DFT results

Sc₅ZrN₄ (C2/m) | r²SCAN | total magnetic moment per formula unit 0.00 μB
Ti8TaNb2 (C2/m) | r²SCAN | magnetic moment 2.43 μB per formula unit
GdZnGe (P63/mmc) | r²SCAN+rVV10 | net moment 0.00 μB/formula unit
Ca₆MgZrIr (P4/nmm) | r²SCAN (remark: the magnetic order is undecided) | magnetic moment 0.54 μB per formula unit
CaNiVO₄ (Pmmn) | r²SCAN (remark: another spin order may be lower) | magnetic moment 3.00 μB per formula unit
GdBi22Cu8ScO48 (C2) | r²SCAN+U (remark: the magnetic order is undecided) | net moment 7.00 μB per formula unit
perovskite EuMnO₃ | revPBE | net moment per formula unit 2.98 μB
Rb₂Ba₉O₉ (I4/mmm) | r²SCAN | total spin moment 0.00 μB per formula unit